Computed values

According to r²SCAN, Pd1 Pt1 S2 in Pmna, #53 has a unit-cell volume of 150.1 Å³ and a number of formula units Z of 2.

According to r²SCAN+U, Ca2 Cu1 Ir1 O6 in C2/m, #12 has a unit-cell volume (Z = 2) of 236.2 Å³.

According to PET-OMAD-S (machine-learned potential), γ-TiAl in P4/mmm, #123 has a unit-cell volume (Z = 1) of 31.55 Å³ and a volume per atom of 15.77 Å³.

At the r²SCAN level, Al3 As4 Ga4 N3 in Imm2, #44 shows a unit-cell volume of 475.0 Å³ and a number of atoms in the cell of 28.

According to GFN1-xTB (tight binding), ordered InP₀.₂As₀.₈ in R3m, #160 has a unit-cell volume (hexagonal axes) of 832.8 Å³ and a number of atoms in the cell of 30.

According to PET-OMat-S (machine-learned potential), LuPtP in P-6m2 has a unit-cell volume (Z = 1) of 54.90 Å³.

At the GGA-PBEsol level, Ca1 Sn2 in P3̄m1, #164 shows a unit-cell volume of 88.05 Å³ and a number of formula units Z of 1.

According to HISS+SOC, Ga1 I4 Li1 Na2 in I4/mmm, #139 has a unit-cell volume (16 atoms) of 527.7 Å³ and a volume per atom of 32.98 Å³.